Task: estimate the r2SCAN result for Mn₂Y₅C₇ in Cmmm.
Answer: plasma frequency 1.48 eV, rms Fermi velocity 2.88 ×10⁵ m/s, resistivity times mean free path 71.8 ×10⁻¹⁶ Ω m², lowest plasma frequency 0.79 eV, highest plasma frequency 2.27 eV and resistivity times mean free path along best axis 33.0 ×10⁻¹⁶ Ω m²